YGaI (P-3m1) | PBEsol with spin–orbit coupling | resistivity at 300 K with current parallel to a 51 μΩ·cm | electrical resistivity along the c axis at 300 K 360 μΩ·cm
Ti6O (P-31c) | r2SCAN | resistivity at 300 K with current parallel to a 100 μΩ·cm | electrical resistivity along the c axis at 300 K 87 μΩ·cm
SrAu3Ge (P4/nmm) | r2SCAN | resistivity at 300 K with current parallel to a 67 μΩ·cm | electrical resistivity along the c axis at 300 K 47 μΩ·cm
Ba2IrO3 (Immm) | PBEsol with spin–orbit coupling | resistivity at 300 K with current parallel to a 5.4 μΩ·cm | resistivity ρb at T = 300 K 460 μΩ·cm | electrical resistivity along the c axis at 300 K 2200 μΩ·cm
orthorhombic ditungsten carbide | PBEsol with spin–orbit coupling | resistivity at 300 K with current parallel to a 35 μΩ·cm | resistivity ρb at T = 300 K 53 μΩ·cm | electrical resistivity along the c axis at 300 K 37 μΩ·cm [experiment: resistivity = 76 μΩ cm (orthorhombic)]
Nb3SiC (Cmcm) | r2SCAN | resistivity at 300 K with current parallel to a 62 μΩ·cm | resistivity ρb at T = 300 K 52 μΩ·cm | electrical resistivity along the c axis at 300 K 25 μΩ·cm
Zr6ON (R32) | r2SCAN | resistivity at 300 K with current parallel to a 140 μΩ·cm | electrical resistivity along the c axis at 300 K 170 μΩ·cm
Sc4Ni3Rh (Pmmm) | r2SCAN | resistivity at 300 K with current parallel to a 12 μΩ·cm | resistivity ρb at T = 300 K 8.3 μΩ·cm | electrical resistivity along the c axis at 300 K 8.8 μΩ·cm
TiNiP (Pnma) | r2SCAN | resistivity at 300 K with current parallel to a 62 μΩ·cm | resistivity ρb at T = 300 K 120 μΩ·cm | electrical resistivity along the c axis at 300 K 93 μΩ·cm
CaGaSn (P63/mmc) | PBEsol with spin–orbit coupling | resistivity at 300 K with current parallel to a 39 μΩ·cm | electrical resistivity along the c axis at 300 K 49 μΩ·cm
La2Cu2In (P4/mbm) | r2SCAN | resistivity at 300 K with current parallel to a 86 μΩ·cm | electrical resistivity along the c axis at 300 K 65 μΩ·cm
Pd3S8 (R-3) | r2SCAN | resistivity at 300 K with current parallel to a 41 μΩ·cm | electrical resistivity along the c axis at 300 K 44 μΩ·cm
BaPdPtSb2 (I4/mmm) | PBEsol with spin–orbit coupling | resistivity at 300 K with current parallel to a 42 μΩ·cm | electrical resistivity along the c axis at 300 K 110 μΩ·cm
1H-CaAlSi | r2SCAN | resistivity at 300 K with current parallel to a 36 μΩ·cm | electrical resistivity along the c axis at 300 K 110 μΩ·cm
Hf4AlSnC2 (P-6m2) | PBEsol with spin–orbit coupling | resistivity at 300 K with current parallel to a 14 μΩ·cm | electrical resistivity along the c axis at 300 K 30 μΩ·cm